Sr-In-Ga compound Sr5In2Ga [No. 55]; r2SCAN; states at the Fermi level: 0.52 per eV per atom
Y-Ni-Zn compound YNi6Zn6 [No. 71]; r2SCAN; states at the Fermi level: 0.48 per eV per atom
Sr-In-Sn compound SrIn3Sn [No. 63]; r2SCAN; states at the Fermi level: 0.29 per eV per atom
Sr3LaB24 (strontium lanthanum boride) [No. 65]; r2SCAN; states at the Fermi level: 0.052 per eV per atom
AgNiSe2 (silver nickel selenide) [No. 194]; r2SCAN; states at the Fermi level: 0.44 per eV per atom
TaReSi (tantalum rhenium silicide) [No. 46]; r2SCAN; states at the Fermi level: 0.27 per eV per atom
Mn-Ga compound MnGa5 [No. 140]; r2SCAN; states at the Fermi level: 0.45 per eV per atom
Sc-Ag-In compound Sc2AgIn [No. 123]; r2SCAN; states at the Fermi level: 0.70 per eV per atom
Y-Pt-Zn compound YPt2Zn3 [No. 71]; r2SCAN; states at the Fermi level: 0.33 per eV per atom
Hf-Ti-Pd compound HfTiPd [No. 129]; r2SCAN; states at the Fermi level: 0.60 per eV per atom
Ag2InTe3 (silver indium telluride) [No. 9]; r²SCAN+rVV10; states at the Fermi level: 0.47 per eV per atom
Mn-Rh-Pd-Al compound MnRhPdAl [No. 119]; r2SCAN; states at the Fermi level: 0.15 per eV per atom